formula; space group; theory; cell volume (9 atoms) [Å³]
Y₈Ge; P-62m; DFT (r2SCAN); 280.1